First-principles data

Calculations on the lanthanum palladium arsenide LaPdAs (F-43m, cubic) with r2SCAN meta-GGA (remark: without LO-TO splitting) yield an ω_max(Γ) of 152 cm-1.

Calculations on C₅H₁₂CuN₂O₄ (P-1, triclinic) with r²SCAN+rVV10 yield a G of 7.4 GPa, an elastic modulus of 19.3 GPa, a Poisson coefficient of 0.31, a density of 1.92 g/cm^3, a bulk modulus of 16.7 GPa and a universal anisotropy index (5G_V/GR + KV/KR − 6) of 1.2.

With r²SCAN+rVV10, we obtain for the bismuth gallium telluride BiGaTe (Pm, monoclinic) a cv at 298 K of 0.178 kJ/(kg K).

With r2SCAN meta-GGA, we obtain for the barium cadmium germanide BaCd₂Ge₂ (I4/mmm, tetragonal) a number of 4p electrons per germanium atom in filled states of 3.8 and an occupied Ge 4p band center relative to the Fermi level of -2.86 eV.